First-principles data

disodium telluride [#129] by PBEsol → volume of the unit cell (Z = 2) 176.1 Å³, volume per atom 29.35 Å³
Mn1 Os1 Ti2 [#225] by SevenNet-0 (machine-learned potential) → conventional cell volume 226.2 Å³, number of formula units Z 4
alpha-sodium vanadium trioxide [#15] by LAK → unit cell volume 546.8 Å³, number of formula units Z 8
Cs1 Cu1 F6 Sc1 [#149] by r2SCAN → unit cell volume (Z = 1) 166.9 Å³, volume per atom 18.54 Å³
Li1 Sn1 Sr3 [#63] by r²SCAN+rVV10 → conventional cell volume 744.0 Å³, number of formula units Z 4
rock-salt potassium bromide by vdW-DF-cx → unit-cell volume 287.6 Å³, number of atoms in the cell 8
O3 Sn2 Zn1 [#11] by r2SCAN → unit cell volume 213.8 Å³, number of formula units Z 2
V4CN [P21/c] by r2SCAN → unit cell volume (12 atoms) 126.2 Å³, volume per atom 10.52 Å³
Hg1 Pb2 S1 Te2 [#156] by RPBE → cell volume (6 atoms) 253.2 Å³
C1 Co3 Sc1 [#221] by GAM → unit cell volume 54.73 Å³, number of formula units Z 1
trigermanium tetranitride [#220] by PBE+D3(BJ) → cell volume (Z = 4) 322.9 Å³
Ir1 O4 Pd1 [#10] by r2SCAN → unit cell volume (Z = 1) 64.08 Å³
nickel(II) aluminate [#8] by r²SCAN+U → conventional cell volume 1308 Å³, number of formula units Z 20
C1 Zr6 [#162] by PET-MAD-S 1.6 (machine-learned potential) → unit-cell volume (7 atoms) 149.3 Å³
Mg1 Pt2 Sb2 Y1 [#115] by LDA → volume of the conventional unit cell 129.1 Å³, number of atoms in the cell 6
Al3 Bi4 H4 In1 Rb4 [#156] by MACE-MPA-0 (machine-learned potential) → unit cell volume 474.2 Å³, number of formula units Z 1, volume per atom 29.64 Å³